When intermetallic MgCoSn$_{4}$ in I4/mcm, no. 140 is calculated with DFT (r2SCAN), the elastic stiffness constant C$_{11}$ is 120 GPa, the elastic stiffness constant C$_{12}$ is 28.3 GPa, the elastic stiffness constant C$_{13}$ is 49.6 GPa, the elastic stiffness constant C$_{33}$ is 86.9 GPa, the elastic stiffness constant C$_{44}$ is 20.3 GPa and the elastic stiffness constant C$_{66}$ is 37.2 GPa.
We ran DFT (r2SCAN) on the potassium lead chromium oxide K$_{2}$PbCr$_{2}$O$_{8}$ in R$\bar{3}$m, no. 166 and found that its elastic stiffness constant C$_{11}$ is 68.2 GPa, its elastic stiffness constant C$_{12}$ is 33.4 GPa, its elastic stiffness constant C$_{13}$ is 30.7 GPa, its elastic stiffness constant C$_{33}$ is 92.2 GPa, its elastic stiffness constant C$_{44}$ is 19.4 GPa and its elastic stiffness constant C$_{14}$ is 0.0 GPa.
We ran DFT (r2SCAN) on intermetallic Zr$_{2}$NiPt in P2$_{1}$/m, no. 11 and found that its elastic stiffness constant C$_{11}$ is 230 GPa, its elastic stiffness constant C$_{12}$ is 134 GPa, its elastic stiffness constant C$_{13}$ is 125 GPa, its elastic stiffness constant C$_{22}$ is 234 GPa, its elastic stiffness constant C$_{23}$ is 149 GPa and its elastic stiffness constant C$_{33}$ is 191 GPa.
We ran r2SCAN+rVV10 on the bismuth cadmium sulfide Bi$_{2}$CdS$_{4}$ in C2/m, no. 12 and found that its elastic stiffness constant C$_{11}$ is 70.9 GPa, its elastic stiffness constant C$_{12}$ is 30.1 GPa, its elastic stiffness constant C$_{13}$ is 27.7 GPa, its elastic stiffness constant C$_{22}$ is 95.9 GPa, its elastic stiffness constant C$_{23}$ is 25.4 GPa and its elastic stiffness constant C$_{33}$ is 53.7 GPa.
When KSb in P21/c is calculated with r2SCAN+rVV10, the elastic stiffness constant C$_{44}$ is 8.4 GPa, the elastic stiffness constant C$_{55}$ is 9.3 GPa, the elastic stiffness constant C$_{66}$ is 5.5 GPa, the elastic stiffness constant C$_{15}$ is 5.3 GPa, the elastic stiffness constant C$_{25}$ is -2.4 GPa and the elastic stiffness constant C$_{35}$ is -5.1 GPa.
When C$_{14}$H$_{26}$AuF$_{6}$N$_{10}$Ni$_{2}$O$_{4}$P in P$\bar{1}$, no. 2 is calculated with r2SCAN+rVV10, the elastic stiffness constant C$_{44}$ is 9.2 GPa, the elastic stiffness constant C$_{55}$ is 10.5 GPa, the elastic stiffness constant C$_{66}$ is 7.7 GPa, the elastic stiffness constant C$_{14}$ is 0.7 GPa, the elastic stiffness constant C$_{15}$ is 1.6 GPa and the elastic stiffness constant C$_{16}$ is 3.0 GPa.
We ran DFT (r2SCAN) on NiRu2Pt8 in C2/m and found that its elastic stiffness constant C$_{11}$ is 415 GPa, its elastic stiffness constant C$_{12}$ is 200 GPa, its elastic stiffness constant C$_{13}$ is 171 GPa, its elastic stiffness constant C$_{22}$ is 379 GPa, its elastic stiffness constant C$_{23}$ is 212 GPa and its elastic stiffness constant C$_{33}$ is 389 GPa.
We ran r2SCAN+U on the lanthanum molybdenum oxide La$_{3}$Mo$_{2}$O$_{10}$ in P1, no. 1 and found that its elastic stiffness constant C$_{11}$ is 189 GPa, its elastic stiffness constant C$_{12}$ is 78.2 GPa, its elastic stiffness constant C$_{13}$ is 67.1 GPa, its elastic stiffness constant C$_{22}$ is 177 GPa, its elastic stiffness constant C$_{23}$ is 50.8 GPa and its elastic stiffness constant C$_{33}$ is 146 GPa.
We ran r2SCAN+rVV10 on germanium diarsenide in Pbam, no. 55 and found that its elastic stiffness constant C$_{44}$ is 11.2 GPa, its elastic stiffness constant C$_{55}$ is 34.1 GPa and its elastic stiffness constant C$_{66}$ is 15.4 GPa.
We ran DFT (r2SCAN) on ScGeO in P4/nmm and found that its elastic stiffness constant C$_{11}$ is 212 GPa, its elastic stiffness constant C$_{12}$ is 100 GPa, its elastic stiffness constant C$_{13}$ is 41.3 GPa, its elastic stiffness constant C$_{33}$ is 193 GPa, its elastic stiffness constant C$_{44}$ is 23.4 GPa and its elastic stiffness constant C$_{66}$ is 117 GPa.
We ran DFT (r2SCAN) on NdRh3Si2 in Imma and found that its elastic stiffness constant C$_{44}$ is 116 GPa, its elastic stiffness constant C$_{55}$ is 87.2 GPa and its elastic stiffness constant C$_{66}$ is 78.1 GPa.
We ran DFT (r2SCAN) on NbV2B in Cmcm and found that its elastic stiffness constant C$_{44}$ is 105 GPa, its elastic stiffness constant C$_{55}$ is 143 GPa and its elastic stiffness constant C$_{66}$ is 109 GPa.